Computed values

1. tetragonal MgPdAu$_6$ (I4/mmm, #139): PET-OMat-S (machine-learned potential) cell volume (Z = 2) 279.4 Å³